Li2ZnBr3Cl (Cm) was studied in PET-OMAD-S+D3(BJ) (machine-learned potential), where its unit cell volume equals 332.8 Å³ and its number of formula units Z equals 2.